First-principles data

With r2SCAN, we obtain for γ-Nb₄N₃ a total magnetic moment of 0.00 μB per formula unit. With r2SCAN, we obtain for B2 ZrN a total magnetic moment of 0.3 μB per formula unit. With r2SCAN, we obtain for tetragonal FeGa₂Ge (space group P4₂/mnm) a total magnetic moment of 1.0 μB per formula unit. With r2SCAN, we obtain for CaGeIrO5 (space group C2/c) a total magnetic moment of 0.00 μB per formula unit. Calculations on rhombohedral K₂Ta₄O₁₁ (space group R3̄c) with r²SCANh yield a total magnetic moment of 0.00 μB per formula unit. Calculations on tetragonal LiSrCdInSe₄ (space group I4̄) with r2SCAN yield a total magnetic moment of 0.00 μB per formula unit. With BLYP, we obtain for rhombohedral FeRh₄Si₂ (space group R3̄m) a total magnetic moment of 4.07 μB per formula unit. Calculations on orthorhombic SrMg₂Au (space group Cmcm) with r2SCAN yield a total magnetic moment of 0.00 μB per formula unit. With r2SCAN, we obtain for Nd2Ti2O7 (space group Fd-3m) (remark: 4f moments left out) a total magnetic moment of 0.00 μB per formula unit. With r2SCAN, we obtain for NiSi2 (space group Fm-3m) a total magnetic moment of 0.00 μB per formula unit. Calculations on fresnoite-type Ba₂VSi₂O₈ with r²SCAN+U (remark: the magnetic order is undecided) yield a total magnetic moment of 0.00 μB per formula unit. With r2SCAN, we obtain for TiTcGa (space group P-3m1) a total magnetic moment of 0.17 μB per formula unit. With r2SCAN, we obtain for SrMg2Si2 (space group I4/mmm) a total magnetic moment of 0.00 μB per formula unit. Calculations on L12 PdAu₃ (space group Pm3̄m) with r2SCAN yield a total magnetic moment of 0.00 μB per formula unit. Calculations on cubic NiO with PBEsol+SOC (remark: not the ground state) yield a total magnetic moment of 1.45 μB per formula unit. With PBE, we obtain for Li2Mn5F12 (space group C2/m) a total magnetic moment of 15.00 μB per formula unit.